Simulation summary

HoPt in Pnma by r²SCAN -> density of states at the Fermi energy 0.52 per eV per atom